First-principles data

[r2SCAN] RbGa₃ in #119: volume = 24.7 Å³ per atom
[r2SCAN] YIn2Sn2 in Cmcm: states at Fermi level with spin-orbit coupling = 0.48 per eV per atom